| compound | symmetry | theory | result |
|---|---|---|---|
| GeNi3PtSi3 | Pm | DFT (PBEsol) | unit cell volume (Z = 1) 103.5 Å³ |
| cubic TiS2 | Fd-3m | r2SCAN meta-GGA | unit cell volume (48 atoms) 944.6 Å³ |
| LaZnSi | I-4m2 | r2SCAN meta-GGA | unit cell volume (Z = 4) 268.6 Å³ |
| HfMn2O9Sr3 | P-3m1 | SevenNet-l3i5 (machine-learned potential) | unit cell volume 185.6 Å³; number of atoms in the cell 15; volume per atom 12.37 Å³ |
| NbSe4W | P-6m2 | rev-vdW-DF2 | unit cell volume 127.4 Å³; number of atoms in the cell 6 |
| Cd4S2Se3Zn | Cm | PW91 | unit cell volume 544.8 Å³; number of formula units Z 2 |
| tungsten oxytribromide (WOBr3) | Immm | r2SCAN+D4 | unit cell volume (Z = 4) 514.8 Å³ |
| Al2C2NbZr3 | P3m1 | r2SCAN meta-GGA | unit cell volume 132.6 Å³; number of atoms in the cell 8 |